DFT results

B27-titanium monoboride; RPBE; E_ads(H) from RPBE: -1.11 eV